Crystal; Symmetry; Theory; States at the Fermi level [per eV per atom]
Au2SbP2; C2/m; DFT-r2SCAN; 0.019